First-principles data

Co₄PtNi₄ [#139] by r2SCAN -> cell volume V 201.7 Å³, number of formula units Z 2, volume per atom 11.21 Å³
YAu2Sn [Fm-3m] by r2SCAN -> conventional cell volume (16 atoms) 342.9 Å³
CdIn2O4 [P-42m] by B3LYP -> unit cell volume 126.5 Å³, number of formula units Z 1
tetragonal CsAuI₃ by PBE -> volume of the unit cell 896.2 Å³, number of formula units Z 4
Bi2InTe4 [R-3m] by optB86b-vdW -> unit cell volume (hexagonal axes, Z = 3) 697.6 Å³, volume per atom 33.22 Å³
InBi₃Se₂Te₄ [#44] by PBEsol -> unit cell volume 597.9 Å³, number of formula units Z 2
NiCoS2 [P-3m1] by PBEsol -> conventional cell volume (Z = 1) 49.44 Å³
Mg₄GaSb [#166] by PBEsol -> unit cell volume (hexagonal axes) 431.5 Å³, number of formula units Z 3, volume per atom 23.97 Å³
Bi2S2BrI [Pmm2] by LDA (remark: doubtful: it relaxed to a cell whose proportions differ from the given one's by over 8%) -> unit-cell volume 185.4 Å³, number of formula units Z 1
Na₂SnPbI₆ [#123] by PBEsol -> unit-cell volume (Z = 1) 468.0 Å³
CaInNpCl₆ [#163] by r2SCAN+U -> unit cell volume (Z = 2) 599.4 Å³
SbF₃ [#40] by PET-MAD (a learned potential that was trained on r2SCAN), at its own relaxed structure and not DFT's -> conventional cell volume 255.4 Å³, number of formula units Z 4
C₄H₁₅B₁₁Br₆Ge [#2] by HSE06+D3 -> cell volume (Z = 2) 1015 Å³, volume per atom 13.71 Å³
cubic SrTiO₃ [#221] by PBE+U -> unit cell volume (5 atoms) 61.27 Å³
CaRh₂O₆ [#162] by PBEsol -> unit cell volume 111.2 Å³, number of formula units Z 1
CsK3Cl2I2 [I4/mmm] by r2SCAN -> unit cell volume (16 atoms) 672.7 Å³
Ti₂VNb₆O₂₁ [#8] by PBE+U -> unit-cell volume 835.2 Å³, number of atoms in the cell 60
Ca3WO6 [P21/c] by RPBE -> unit cell volume (20 atoms) 272.0 Å³, volume per atom 13.60 Å³
RaN₂ [#15] by HSE06 -> volume of the unit cell (Z = 4) 242.2 Å³, volume per atom 20.18 Å³
GdPoAt [#59] by r2SCAN+rVV10 -> unit cell volume 247.7 Å³, number of formula units Z 2
AsPH4Cl2 [Cm] by r2SCAN+D4 -> cell volume 273.9 Å³, number of formula units Z 2
TiNiSi [#189] by PET-OMat-S (machine-learned potential) -> unit cell volume (Z = 3) 118.6 Å³, volume per atom 13.17 Å³
Cu₂SnS₂Se [#36] by r2SCAN -> cell volume 504.7 Å³, number of atoms in the cell 24, volume per atom 21.03 Å³
Li₄ZrCO₆ [#5] by r2SCAN -> volume of the unit cell (Z = 2) 261.7 Å³